DFT results

crystal; space group; system; theory; remark; result
Bi₂ScO₄F; #123; -; HSE06; -; "calculated lowest direct bandgap 2.69 eV; calculated band gap in the presence of spin-orbit coupling 2.43 eV; calculated direct band gap with SOC 2.51 eV"
B2 ZrCo; Pm-3m; -; r²SCANh; -; net magnetic moment μ 0.5 μB/atom
nickel monoboride (110)/LaCuO₂(011̄2) stack; -; -; r²SCAN+rVV10; this method failed a lab check: work of separation; work of interfacial separation 1.74 J/m2
Ba4Pd3Cu; Pmm2; -; r2SCAN; -; "ħω_p 2.96 eV; square root of the mean-square Fermi velocity 4.84 ×10⁵ m/s; ρ_0λ product 29.4 ×10⁻¹⁶ Ω m²; ħω_p,min 2.64 eV; ω_p,max 3.38 eV; electrical resistivity times electron mean free path (ρ·λ) for transport along the best axis 24.3 ×10⁻¹⁶ Ω m²"
BaPd₂H₄; #88; -; r2SCAN; -; "reflectance at 450 nm 28 %; reflectance at 550 nm 30 %; reflectance at 633 nm 42 %; reflectance at 650 nm 44 %"
ZrCoAu; #63; -; r2SCAN; -; volume per atom 17 Å3/atom
InGa₄As₅; #160; -; PET-MAD-S 1.6+D3(BJ) (machine-learned potential); -; volume per atom 24 Å3/atom
LaYO₂Te; #107; -; r2SCAN; -; bandgap (r2SCAN, SOC not included) 2.02 eV
CsV3F9; P6/mmm; -; HSE06; -; calculated band gap in one spin channel 8.62 eV
Na₂TlCrCl₈; #10; -; r²SCAN+U+rVV10; -; electron effective mass 0.72 mₑ
SbSiSe₃; #148; -; r²SCAN+rVV10; -; "principal component of the electric field gradient at the antimony site 3.77 ×10²¹ V/m²; electric field gradient asymmetry η at the antimony nucleus 0.00; Sb quadrupolar coupling magnitude 49.6 MHz; Sb NQR frequency ν_NQR (highest line) 14.9 MHz; principal component of the electric field gradient at the silicon site -3.27 ×10²¹ V/m²; electric field gradient asymmetry η at the silicon nucleus 0.00"
ZnGa₂Al₃; #2; -; r2SCAN; -; "modulus of rigidity 17.2 GPa; Young's modulus of elasticity 48.2 GPa; Poisson's ratio 0.40; D_calc 4.91 g cm⁻³; B 77.5 GPa; universal anisotropy index A^U 0.22"
γ-TeO₂; -; oxygen monovacancy, crystallographic site 4a located at 0.23, 0.36, 0.54; r²SCAN with HSE06 band edges; further charges may be stable; "zero-phonon transition energy for electron capture by the q = +2 defect 2.15 eV; Franck–Condon relaxation energy on electron trapping by the +2 charge state 1.49 eV; mean phonon energy E_ph for capture of an electron by the +2 charge state 21 meV; lower limit of the Huang-Rhys parameter for electron capture at q = +2 69.8; classical electron capture barrier for charge state +2 0.07 eV"
Ba₆Ag₂Al; #69; -; r²SCAN+rVV10; -; "5p-projected electron count per Ba site in the occupied bands 6.0; barium 5p band centre (filled states only, Fermi level at zero) -14.39 eV; 4d-projected electron count per Ag site in the occupied bands 9.9; silver 4d band centre (filled states only, Fermi level at zero) -4.81 eV; 3p-projected electron count per Al site in the occupied bands 3.3; aluminum 3p band centre (filled states only, Fermi level at zero) -0.83 eV"
AuAlSe2; Ibam; at 600 K; r²SCAN+rVV10; -; "lattice thermal conductivity (k_L) 1.8 W/m-K; k_L (no isotope scattering) 1.8 W/m-K; lattice thermal conductivity κ_L for 100 nm grains 1.4 W/m-K; lattice component of thermal diffusivity 1.0 mm²/s; isochoric heat capacity per unit volume 1.69 MJ/(m³ K); C_v-weighted anharmonic phonon linewidth as % of frequency 5.3"
Sr2PtIrO6; C2/m; (110) surface, ending in half a plane of Pt over O; r2SCAN; -; "onset of empty surface states below the bulk CB edge 0.22 eV; azimuthally averaged tensile surface stress -0.1 N/m"
monolayer phosphorene stacked on monolayer titanium nitride bromide; -; -; HSE06 with r²SCAN's spin-orbit shift; unreliable, as it has next to no gap; "calculated energy gap of TiNBr 1.597 eV; calculated energy gap of phosphorene 1.554 eV"
AgZn₂InTe₄; #121; start: r²SCAN; GW (G0W0 from r²SCAN); -; calculated electronic band gap 1.6 eV
BeZnGe2As4; I-4; +0.5% uniaxial strain along [110]; PBEsol; without LO-TO splitting; ω_max(Γ) 514 cm⁻¹
C₁₀H₁₀N₄O₈U; #2; -; r²SCAN with spin–orbit coupling; -; "hole-band spin splitting 0.00 meV; linear spin-splitting coefficient for holes 0.00 eV Å; SOC-induced conduction-band spin splitting 0.00 meV; conduction-band spin-splitting constant α 0.00 eV Å"
Y₅Mg₂₄; #217; neutral magnesium monovacancy, 24g site at (0.14, 0.14, 0.47), under Mg-rich conditions; r2SCAN; -; defect formation energy 1.2 eV
C₆H₆BFO₂; #14; -; r²SCAN+rVV10; -; "electron density-of-states effective mass 8.6 mₑ; N_C (300 K) 6.3e+20 per cm³; energy difference between the first and second conduction bands 0.00 eV; m_h 4.5 mₑ; m_dh* 9.2 mₑ; N_v at 300 K 7e+20 per cm³"
Li₄MoO₅; #2; bromine substitutional on oxygen (site 2 of 5), on 1 of 20 sublattice sites; HSE06; doubtful: differences from other cells or methods may come from unequal k-meshes, smearings or other settings; highest spin magnetic moment among all atomic sites 0.551 Bohr magnetons
SrMgCdN₂; #107; -; r2SCAN; -; lowest zone-center optical phonon frequency (negative if imaginary) -201.6 cm⁻¹
Cs₂Al₂Si₃O₁₀; #43; -; r2SCAN; signs depend on the cell's orientation; "second-harmonic generation coefficient d31 0.17 pm/V; second-harmonic generation coefficient d32 -0.14 pm/V; second-harmonic generation coefficient d33 -0.08 pm/V"
LaInSb₂; #123; -; r²SCAN+rVV10; -; "reflectance at 450 nm 55 %; reflectance at 550 nm 60 %; reflectance at 633 nm 67 %; reflectance at 650 nm 69 %"
NiRu₅Ga₆; #71; -; r2SCAN; -; electronic DOS at the Fermi energy 0.49 per eV per atom
C₁₂H₁₄N₂O₁₀U; #2; -; r²SCAN+rVV10; -; volume per atom 11 Å3/atom
Sc5ZrCu4; P4mm; -; r2SCAN; the magnetic order is undecided; "maximum local magnetic moment 0.25 Bohr magnetons; J_s 0.05 T; absolute value of the spin polarization at E_F 5 %; energy of the lowest non-ferromagnetic order relative to the ferromagnetic state 0.0 meV per magnetic atom"
Li₄MnV₃O₈; #12; -; r²SCAN+U; -; "electron density-of-states effective mass 6.7 mₑ; N_C (300 K) 4.4e+20 per cm³; CB1–CB2 separation within the CBM spin channel 0.44 eV; opposite-spin CB edge relative to the overall CB minimum 0.16 eV; m_h 3.8 mₑ; m_dh* 3.2 mₑ"
Ag₅BiSe₄; #71; positive charge carriers (holes); HSE06 with spin–orbit coupling; -; "600 K Seebeck coefficient when doped to 1e+18 carriers per cubic centimeter 162 μV/K; 600 K Seebeck coefficient when doped to 1e+19 carriers per cubic centimeter 399 μV/K; 600 K Seebeck coefficient when doped to 1e+20 carriers per cubic centimeter 235 μV/K; 600 K Seebeck coefficient when doped to 1e+21 carriers per cubic centimeter 55 μV/K"
KCo₂MnCl₈; #148; -; r²SCAN+U+rVV10; -; "J_s 0.081 T; spin polarisation at the Fermi level -100 %"